First-principles data

Crystal & Space group & Functional & Result \\
\hline
CsTlAg2Br4 & I222 & GGA-PBEsol & cell volume (16 atoms) 543.3 Å³ \\
RhTiAs & Pnma & r²SCAN & conventional cell volume (Z = 4) 179.3 Å³ \\
BiTlTe$_2$ & R$\bar{3}$m & r²SCAN+rVV10 & unit cell volume (hexagonal axes) 416.3 Å³; number of formula units Z 3; volume per atom 34.69 Å³ \\
CsTlClF2 & Imm2 & GGA-PBE & unit cell volume 551.8 Å³; number of formula units Z 4 \\
ZnGeN2 & P3m1 & GGA-PBE & cell volume V (Z = 1) 47.94 Å³ \\
YSe$_2$S & Cmcm & rev-vdW-DF2 & unit cell volume 351.0 Å³; number of atoms in the cell 16 \\
AlSr & Cmcm & r²SCAN & cell volume V 271.3 Å³; number of formula units Z 4; volume per atom 33.91 Å³ \\
GaSe2 & P-1 & r²SCAN+rVV10 & volume of the conventional unit cell (Z = 2) 153.8 Å³; volume per atom 25.63 Å³ \\
HfZnCu$_2$S$_4$ & I$\bar{4}$2m & r²SCAN & cell volume V 315.4 Å³; number of atoms in the cell 16; volume per atom 19.72 Å³ \\
RhLaSr$_2$Ba & P4/mmm & r²SCAN & cell volume 213.4 Å³; number of formula units Z 1 \\
In$_{14}$Sc$_{15}$Cs$_2$Te$_{31}$ & R3 & r²SCAN+rVV10 & unit cell volume (hexagonal axes, 372 atoms) 11500 Å³ \\
VRhBa$_3$O$_7$ & I4mm & GGA-PBEsol & unit cell volume (Z = 2) 334.6 Å³ \\
RhCaSi & P4/nmm & GAM & volume of the unit cell 118.0 Å³; number of atoms in the cell 6 \\
W$_2$V$_2$ZrHf & Pmma & PET-OMAD-S (machine-learned potential) & unit cell volume (12 atoms) 203.0 Å³ \\
In$_2$GeF$_4$ & I4/mmm & r²SCAN+rVV10 & volume of the conventional unit cell 232.3 Å³; number of formula units Z 2; volume per atom 16.59 Å³ \\
MoZrN$_2$ & Pnma & PET-MAD-S 1.6 (machine-learned potential) & volume of the conventional unit cell (16 atoms) 176.4 Å³; volume per atom 11.03 Å³ \\
Rh$_5$Ca$_2$B$_4$ & Fmmm & GGA-PBE & unit cell volume (44 atoms) 608.5 Å³ \\
V2W & Fmmm & r²SCAN & unit-cell volume (12 atoms) 168.9 Å³ \\
cubic HfSrO$_3$ & Pm$\bar{3}$m & GGA-PBE & cell volume (5 atoms) 70.87 Å³; volume per atom 14.17 Å³ \\
BiThPaO6 & Imm2 & r²SCAN & volume of the conventional unit cell 252.5 Å³; number of atoms in the cell 18 \\
CdTiSO6 & P-31c & PET-MAD-S 1.6 (machine-learned potential) & volume of the conventional unit cell (Z = 2) 191.8 Å³; volume per atom 10.66 Å³ \\
gadolinium gold germanide GdAu$_2$Ge$_2$ & I4/mmm, #139 & PET-OMat-S (machine-learned potential) & unit cell volume 207.4 Å³; number of atoms in the cell 10 \\
Ta$_2$FeO$_6$ & P2 & r²SCAN+U & unit cell volume (54 atoms) 629.1 Å³; volume per atom 11.65 Å³ \\
Gd5Ga3 & I4/mcm & r²SCAN & unit cell volume 845.4 Å³; number of formula units Z 4 \\